Simulation summary

Q: What does r²SCAN0 give for MgCu2-type TmPt<sub>2</sub>?
A: The unit cell volume is 430.8 Å³ and the number of formula units Z is 8.

Task: estimate the r²SCAN result for ScAu4 (C2/c).
Answer: unit cell volume (Z = 4) 357.2 Å³